tetragonal MnRh2Al3 in P4/mmm was studied in HSEsol, where its total spin moment equals 2.90 μB per formula unit.